| Crystal | Space group | Theory | Result |
|---|---|---|---|
| C30H34P2S2 | P1, no. 1 | r2SCAN+rVV10 shifted to the HSE06 gap | real part of the refractive index at 589 nm with the electric field 30° off the a axis 1.77; refractive index for 589 nm light polarised at an angle of 32° to the b-axis 1.90; refractive index (589 nm, 28° from c) 2.15 |
| GaAlTeO6 | P42nm, no. 102 | r2SCAN shifted to the HSE06 gap | n(E ⊥ c) at 589 nm 1.89; real part of the refractive index for E ∥ c at 589 nm 1.97 |